First-principles data

formula  space group  functional  remark  result
half-Heusler NbCoSb  -  LDA  -  unit-cell volume (Z = 4) 201.0 Å³
monoclinic Cs<sub>2</sub>ReO<sub>2</sub>F<sub>4</sub>  #12  r²SCAN  -  cell volume (Z = 2) 341.1 Å³
In3AlP3As  Amm2  PET-OMat-S (machine-learned potential)  -  unit cell volume 410.1 Å³; number of formula units Z 2
cubic cesium cobalt fluoride Cs<sub>3</sub>CoF<sub>6</sub>  #225  r²SCAN  not the ground state  unit cell volume (Z = 4) 835.7 Å³
2H-GaSb  -  r²SCAN  -  cell volume 115.3 Å³; number of atoms in the cell 4
double perovskite Ca<sub>2</sub>FeSbO<sub>6</sub>  -  r²SCAN+U  -  cell volume V 233.6 Å³; number of formula units Z 2
Na3Mn3CrSe8  R-3m  r²SCAN  -  unit-cell volume (hexagonal axes, 45 atoms) 997.7 Å³
GaTlF6  R-3  GGA-PBEsol  -  cell volume V (hexagonal axes) 327.9 Å³; number of formula units Z 3
rhombohedral zinc mercury titanium oxide ZnHgTi<sub>2</sub>O<sub>6</sub>  #146  LDA  -  conventional cell volume (hexagonal axes) 323.5 Å³; number of formula units Z 3; volume per atom 10.78 Å³
NaCl-type InP  -  GFN1-xTB (tight binding)  -  unit cell volume (8 atoms) 160.6 Å³; volume per atom 20.08 Å³
monoclinic Ag<sub>2</sub>ZnSiO<sub>4</sub>  #7  r²SCAN  -  cell volume V (16 atoms) 207.6 Å³
tetragonal Cd<sub>4</sub>S<sub>2</sub>TeSe  #119  LDA  -  cell volume (16 atoms) 342.5 Å³
cubic calcium manganese selenide CaMn<sub>2</sub>Se<sub>4</sub>  #227  GGA-PBE  -  conventional cell volume (Z = 8) 1417 Å³
trigonal Nb<sub>2</sub>CN  #156  PET-OMAD-S (machine-learned potential)  doubtful: it relaxed to a cell whose proportions differ from the given one's by over 8%  volume of the unit cell 53.73 Å³; number of formula units Z 1
rhombohedral cesium zinc antimonide CsZnSb  #160  PET-OMat-S (machine-learned potential)  -  conventional cell volume (hexagonal axes) 355.1 Å³; number of formula units Z 3
monoclinic cesium copper sulfide CsCu<sub>3</sub>S<sub>2</sub>  #12  GGA-PBEsol  -  unit cell volume (Z = 4) 450.7 Å³
TaNbAs2Sb2  Cm  PET-OMat-S (machine-learned potential)  -  volume of the conventional unit cell 498.4 Å³; number of formula units Z 4
MgZrRh2  P63/mmc  r²SCAN  -  cell volume 136.6 Å³; number of formula units Z 2
CaP4  P21/c  r²SCAN  -  cell volume V 231.8 Å³; number of atoms in the cell 10
orthorhombic InVO<sub>4</sub>  -  r²SCAN+rVV10  -  conventional cell volume 320.2 Å³; number of formula units Z 4
LaFe2Si2N  Cmmm  GGA-PBEsol  not the ground state  volume of the unit cell (12 atoms) 162.1 Å³
rhombohedral calcium zinc oxide Ca<sub>2</sub>Zn<sub>3</sub>O<sub>5</sub>  #160  GGA-PBEsol  -  unit cell volume (hexagonal axes) 416.4 Å³; number of atoms in the cell 30
tetragonal Na<sub>3</sub>WO<sub>4</sub>Cl  #129  BLYP  -  cell volume V (Z = 2) 319.9 Å³
PbSiS3  #161  WC  -  unit-cell volume (hexagonal axes, 30 atoms) 798.5 Å³
trigonal cadmium mercury zinc selenide CdHgZnSe<sub>3</sub>  #156  PET-OMat-S (machine-learned potential)  -  cell volume 168.3 Å³; number of formula units Z 1
hexagonal intermetallic ZrPd<sub>2</sub>Ga  #194  PET-MAD-S 1.6 (machine-learned potential)  -  unit cell volume (8 atoms) 136.0 Å³; volume per atom 16.99 Å³
monoclinic Ti<sub>2</sub>SeS<sub>2</sub>  #12  r²SCAN+rVV10  -  conventional cell volume (40 atoms) 726.4 Å³
CsAlC2O6  R-3  r²SCAN-L  -  unit cell volume (hexagonal axes, 30 atoms) 392.5 Å³
Rb2Pb3O6  C2/m  r²SCAN  -  conventional cell volume 416.0 Å³; number of formula units Z 2
HgF2  Fm-3m  r²SCAN+rVV10  -  conventional cell volume (Z = 4) 168.2 Å³
orthorhombic Y<sub>3</sub>Ge<sub>3</sub>Si<sub>2</sub>  #43  r²SCAN  -  volume of the conventional unit cell (Z = 8) 1338 Å³
IrCuAl4  I422  GGA-PBE  -  volume of the conventional unit cell 184.8 Å³; number of formula units Z 2